r2SCAN gives Sr3Cu (Pnma, no. 62) an energy above hull of 60 meV/atom, a cohesive energy of 2.30 eV/atom and a density of 3.28 g/cm³.